Computed values

At the r2SCAN meta-GGA level, In7Au4Ca3 in C2/m shows a B_0 of 66 GPa.